Formula  Method  Result
BaPbO3(121) [Imma] deposited on Ba2BiSbO6(11-20) [R-3]  r2SCAN+rVV10  work of separation 2.11 J/m²; shortest distance across 2.02 Å; interface dipole 0.74 eV
C2/m Ni3Sn4(100) on Fm-3m Ir(100)  r2SCAN+rVV10  work of separation 3.83 J/m²; shortest distance across 2.59 Å; contact potential -1.35 eV